Task: estimate the OFR2 result for cubic Mn₂OsSi (F-43m).
Answer: magnetic moment per formula unit 2.01 μB

Q: What does r2SCAN give for cubic Cs₃F₄Li (I-43m)?
A: The total moment μ_tot is 0.00 μB per formula unit.

Q: What does r2SCAN give for SrTmInO4 (Pmc21) (remark: 4f moments left out)?
A: The M_tot per f.u. is 0.00 μ_B.

Task: estimate the r²SCAN+rVV10 result for monoclinic CsO₁₂Te₄Tl₇ (Pc).
Answer: total magnetic moment 0.00 μB/formula unit

Task: estimate the HSE06 result for monoclinic Fe₁₁O₁₆ (Pm).
Answer: net magnetic moment 24.00 μB per formula unit

Q: What does PBE give for FeCoNi (P3m1) (remark: another spin order may be lower)?
A: The total spin moment is 4.72 μB per formula unit.

Task: estimate the LDA result for monoclinic FeHgO₄Pd₂ (C2/m) (remark: another spin order may be lower).
Answer: magnetic moment 1.57 μB/formula unit

Q: What does r²SCAN+rVV10 give for monoclinic C₄Cl₄N₈O₈ (P2₁/c)?
A: The total magnetic moment is 0.00 μB per formula unit.

Q: What does PBEsol give for cubic CrGeIr₂ (Fm-3m) (remark: another spin order may be lower)?
A: The magnetic moment per formula unit is 3.99 μB.

Task: estimate the r2SCAN result for monoclinic AgO₅TiV (C2/m).
Answer: total magnetic moment 0.00 μB per formula unit

Task: estimate the r2SCAN result for hexagonal LaPtSb (P6₃mc).
Answer: total spin moment per formula unit 0.00 μB

Task: estimate the PBEsol result for chalcopyrite N₂SnZn (I-42d).
Answer: net magnetic moment 0.00 μB per formula unit

Task: estimate the r2SCAN result for rhombohedral In₆O₁₂Re (R-3).
Answer: total moment μ_tot 0.00 μB per formula unit

Task: estimate the r2SCAN result for tetragonal Co₃Fe₂Mn (P4mm) (remark: another spin order may be lower).
Answer: net magnetic moment 14.53 μB per formula unit

Q: What does r2SCAN give for tetragonal Cu₂MoO₅ (I4₁/a)?
A: The total spin moment is 0.00 μB/formula unit.

Task: estimate the PBEsol+SOC result for tetragonal Cr₂Cu₁₂Mo (I4/m) (remark: another spin order may be lower).
Answer: net moment per formula unit 7.21 μB

Task: estimate the r²SCAN+rVV10 result for orthorhombic As₂Be₃Se₂Si (Pmc2₁).
Answer: magnetic moment 0.00 μB/formula unit

Task: estimate the PBE result for ZrCrN2 (P4/mmm) (remark: another spin order may be lower).
Answer: total magnetic moment 2.98 μB per formula unit

Q: What does r2SCAN give for tetragonal MnPt₂Ti (P4/mmm)?
A: The total magnetic moment per formula unit is 2.91 μB.

Task: estimate the r2SCAN result for orthorhombic CFe₂SiY (Cmcm).
Answer: total moment μ_tot 0.00 μB per formula unit

Task: estimate the r²SCAN50 result for Cs3RbNi2O4 (Amm2) (remark: another spin order may be lower).
Answer: total magnetic moment per formula unit 4.0 μB

Q: What does r²SCAN+rVV10 give for trigonal GeSe₂ (P-3m1)?
A: The total magnetic moment is 0.00 μB per formula unit.

Q: What does r2SCAN give for tetragonal K₂Nb₅O₉ (P4/mmm)?
A: The magnetic moment is 0.00 μB per formula unit.

Task: estimate the r2SCAN result for tetragonal BLi₄Rh₂ (I4/mmm).
Answer: total magnetic moment 0.00 μB/formula unit